{"formula": "C15 Ir₂Sr", "xc": "DFT (PBE)", "conventional cell volume (Z = 8) [Å³]": 464.6}
{"formula": "SnNiNb", "sg": "F-43m", "xc": "DFT (PBEsol)", "conventional cell volume (Z = 4) [Å³]": 209.2}
{"formula": "CoMnP", "sg": "Pnma", "xc": "DFT (PBEsol)", "conventional cell volume [Å³]": 129.8, "number of atoms in the cell": 12}
{"formula": "PdRb₂C₂", "sg": "P-3m1", "xc": "rSCAN", "conventional cell volume (Z = 1) [Å³]": 132.3}